Computed values

Task: estimate the r²SCAN result for Li2Ga2W3TeO16 in P2.
Answer: unit-cell volume (24 atoms) 253.9 Å³

Task: estimate the r2SCAN+U result for Li5Fe2Si2O9 in P-1.
Answer: unit-cell volume (18 atoms) 145.1 Å³ and volume per atom 8.060 Å³

Task: estimate the r2SCAN+rVV10 result for SnGe6Te8 in R-3.
Answer: unit-cell volume (hexagonal axes) 1391 Å³ and number of formula units Z 3

Task: estimate the r2SCAN+rVV10 result for In2Nb3Se4S2 in P-6m2.
Answer: unit-cell volume (11 atoms) 239.1 Å³

Task: estimate the MS2 result for WRu2Ir in P4/mmm.
Answer: unit-cell volume (4 atoms) 55.99 Å³

Q: What does r2SCAN-L give for IrRhCuSi in F-43m?
A: The unit-cell volume (16 atoms) is 205.4 Å³ and the volume per atom is 12.84 Å³.

Q: What does HSEsol give for Ti3Rh in Fm-3m (remark: not the ground state)?
A: The unit-cell volume (16 atoms) is 244.5 Å³.

Task: estimate the HSE result for TaGa in Cmcm.
Answer: unit-cell volume 129.9 Å³ and number of atoms in the cell 8

Q: What does r²SCAN give for Mg3Y3ZnSi2 in P-62m?
A: The unit-cell volume (Z = 1) is 193.6 Å³.

Q: What does r²SCAN give for Sr2HfPbO6 in Amm2?
A: The unit-cell volume is 290.2 Å³ and the number of formula units Z is 2.

Task: estimate the r²SCAN result for YCrOSe2 in C2/m.
Answer: unit-cell volume (Z = 4) 352.0 Å³

Task: estimate the r²SCAN result for BaEuAg2S2F2 in P4mm.
Answer: unit-cell volume 157.8 Å³ and number of formula units Z 1

Task: estimate the r2SCAN+rVV10 result for NaTl2CrCl6 in P-3m1.
Answer: unit-cell volume (Z = 1) 266.1 Å³

Q: What does r²SCAN give for Sr2TiSnO6 in Fm-3m?
A: The unit-cell volume (40 atoms) is 508.5 Å³.

Q: What does r²SCAN give for Ti2CrRh in P4/mmm?
A: The unit-cell volume is 57.44 Å³ and the number of atoms in the cell is 4.

Task: estimate the PET-OMat-S (machine-learned potential) result for HfTa3Si2 in Fmm2.
Answer: unit-cell volume 401.1 Å³ and number of formula units Z 4

Task: estimate the r2SCAN+rVV10 result for spinel ZnAl2Se4.
Answer: unit-cell volume 1176 Å³, number of formula units Z 8 and volume per atom 21.00 Å³

Q: What does MACE-MPA-0 (machine-learned potential) give for Hf2TaSn in Cmcm?
A: The unit-cell volume (16 atoms) is 326.1 Å³ and the volume per atom is 20.38 Å³.

Q: What does AM05 give for BaSrSi in F-43m?
A: The unit-cell volume (12 atoms) is 466.7 Å³.

Task: estimate the r²SCAN result for CsCuHfSe3 in Cmcm.
Answer: unit-cell volume (24 atoms) 641.8 Å³

Q: What does PET-MAD-S 1.6+D3(BJ) (machine-learned potential) give for YIn2GaN4 in Cm?
A: The unit-cell volume (Z = 2) is 240.0 Å³.

Q: What does SevenNet-0 (machine-learned potential) give for Ni4MnCu3 in I4/mmm?
A: The unit-cell volume (16 atoms) is 184.9 Å³.

Task: estimate the r²SCAN result for Co8Ir15Zn9 in P-6m2.
Answer: unit-cell volume (Z = 1) 425.9 Å³

Q: What does r²SCAN give for NaCa3CoO6 in C2/c?
A: The unit-cell volume is 532.0 Å³ and the number of formula units Z is 4.

Task: estimate the r²SCAN result for NbW5Mo6 in Immm.
Answer: unit-cell volume (Z = 2) 381.9 Å³

Q: What does GGA-PBEsol give for Ge3Sn in P3m1?
A: The unit-cell volume is 205.1 Å³ and the number of atoms in the cell is 8.

Q: What does GGA-PBEsol give for Mg3ZnO4 in C2/m?
A: The unit-cell volume is 150.9 Å³, the number of formula units Z is 2 and the volume per atom is 9.432 Å³.

Task: estimate the r2SCAN+D3(BJ) result for C12H24N2Te2 in P-1.
Answer: unit-cell volume 395.3 Å³, number of atoms in the cell 40 and volume per atom 9.883 Å³

Q: What does r²SCAN give for BaSrHf2O6 in I-42m?
A: The unit-cell volume is 282.8 Å³, the number of formula units Z is 2 and the volume per atom is 14.14 Å³.

Task: estimate the GGA-PBEsol result for ThSbSe in P4/nmm.
Answer: unit-cell volume (Z = 2) 154.8 Å³

Q: What does r²SCAN give for IrS4 in P2_1/c?
A: The unit-cell volume (Z = 2) is 200.3 Å³.

Task: estimate the GGA-PBE result for BaPd5 in P6/mmm.
Answer: unit-cell volume 120.7 Å³ and number of atoms in the cell 6